Crystal  Space group  Method  Result
BaPbZr$_2$O$_6$  Pmm2, #25  PW91  unit-cell volume 150.3 Å³; number of atoms in the cell 10
La$_4$Pb$_3$  I-43d, #220  GGA-PBE  unit cell volume (Z = 4) 982.0 Å³; volume per atom 35.07 Å³
Ruddlesden-Popper strontium orthotitanate  I4/mmm, #139  HSE  unit-cell volume 189.0 Å³; number of formula units Z 2; volume per atom 13.50 Å³
face-centered cubic ruthenium metal  -  GGA-PBE  unit cell volume (4 atoms) 55.92 Å³
Ge$_2$Sn  I4$_1$/amd, #141  GFN1-xTB (tight binding)  unit-cell volume 321.0 Å³; number of formula units Z 4
Mo2GeSi3  Amm2  rev-vdW-DF2  unit cell volume (12 atoms) 169.5 Å³
CeAl$_4$  I4/mmm, #139  RPBE  conventional cell volume 209.8 Å³; number of formula units Z 2
YPt$_2$Al$_3$  P6/mmm, #191  vdW-DF3-opt2  unit cell volume (Z = 1) 104.5 Å³; volume per atom 17.41 Å³
ordered Mg$_{0.25}$Cd$_{0.25}$Zn$_{0.5}$S  Cm, #8  r²SCAN+SOC  volume of the conventional unit cell (16 atoms) 346.8 Å³
Mg$_2$Cu$_6$As$_5$  I4/mmm, #139  r²SCAN  volume of the conventional unit cell 428.0 Å³; number of formula units Z 2
Mg$_2$ScSbO$_6$  R3, #146  HSE  unit cell volume (hexagonal axes) 327.9 Å³; number of atoms in the cell 30; volume per atom 10.93 Å³
Lu3NiGa2In3  P-62m  GGA-PBEsol  unit cell volume 179.2 Å³; number of atoms in the cell 9; volume per atom 19.91 Å³